AgCdGaTe3 (Cm) was studied in DFT (r2SCAN), where its unit cell volume equals 387.2 Å³ and its number of formula units Z equals 2.

Co4SiGe (Pmc21) was studied in DFT-PBEsol, where its conventional cell volume equals 128.0 Å³ and its number of formula units Z equals 2.

Within DFT (r2SCAN), BaSrCu4Te4 (P21/m) is found to have a volume of the unit cell of 504.8 Å³ and a number of atoms in the cell of 20.

Within vdW-DF-cx, SiGe3 (Imm2) is found to have a unit cell volume (16 atoms) of 365.3 Å³.

NaMg2RhPd2 (P4/mmm) was studied in DFT-PBEsol, where its unit cell volume equals 96.24 Å³ and its number of formula units Z equals 1.

Within DFT (r2SCAN), BaSrCa2Ni (P4/mmm) is found to have a conventional cell volume (5 atoms) of 200.6 Å³.

Within r2SCAN+rVV10, antifluorite dipotassium telluride is found to have a unit cell volume (Z = 4) of 535.9 Å³ and a volume per atom of 44.66 Å³.

Within r2SCAN+rVV10, Li2SO4·H2O (P21) is found to have a cell volume of 198.0 Å³ and a number of atoms in the cell of 20.

Within DFT-PBEsol, Nb2Ru2CN3 (P2/m) is found to have a unit-cell volume (8 atoms) of 81.15 Å³.

Within DFT (r2SCAN), Ti3Pd2 (P4/mmm) is found to have a cell volume V (10 atoms) of 158.0 Å³ and a volume per atom of 15.80 Å³.

Mo6Be2C7 (R-3m) was studied in DFT (r2SCAN), where its unit cell volume (hexagonal axes) equals 430.2 Å³, its number of formula units Z equals 3 and its volume per atom equals 9.560 Å³.

scheelite strontium tungsten oxide was studied in r2SCANh, where its cell volume V equals 350.2 Å³, its number of formula units Z equals 4 and its volume per atom equals 14.59 Å³.